Calculated properties

| formula | space group | system | functional | remark | result |
|---|---|---|---|---|---|
| rhombohedral Mg2TiGeO6 | No. 146 | (0001) plane strained biaxially by +0.5% | PBE | - | calculated band-gap energy 3.1 eV |
| Ba2CuO2Cl | R-3m | - | PBEsol | - | E_form -2.2 eV/atom |
| rhombohedral LaGeI | No. 166 | - | r²SCAN+rVV10 | - | exfoliation energy 13.2 meV Å⁻² |
| Sn2GeSiO6 | R3 | - | SevenNet-l3i5 (machine-learned potential) | - | compression modulus 35 GPa |
| rock-salt calcium sulfide | No. 225 | at 1 GPa | PW91 | - | m_h* (harmonic average over directions) 0.486 m_e |
| tetragonal BaAgIn2Bi | No. 107 | - | r2SCAN | - | net spin moment 0.0 μ_B/atom |
| rhombohedral Sb2Se2Te | No. 160 | isolated sheet, layer count 3 | PBE+D3(BJ) | - | cleavage energy 0.5 J/m^2 |
| AuCu3-type YIn3 | - | keeping the YSn3 lattice | PBE | doubtful | average DOS within approximately ±0.2 eV of the Fermi level 0.457 states/eV per atom |